Calculated properties

crystal, space group, theory, result
LaAu5Zn, "I-4m2, no. 119", PBEsol, volume of the conventional unit cell (14 atoms) 265.6 Å³
PdAg, "Fd-3m, no. 227", MACE-MPA-0 (machine-learned potential), unit cell volume 527.8 Å³; number of atoms in the cell 32
Te4O4SeS3, "Cm, no. 8", MACE-MPA-0+D3(BJ) (machine-learned potential), volume of the unit cell 486.0 Å³; number of atoms in the cell 24
SrTiSn2O6, P4mm, r2SCAN, volume of the unit cell (10 atoms) 129.5 Å³; volume per atom 12.95 Å³